Computed values

With r2SCAN meta-GGA, we obtain for dilute O at the C position in hafnium indium carbide MAX phase (remark: with a chemical potential of -2.62 eV for the replaced atom) a solution energy relative to the elemental solute of -5.13 eV.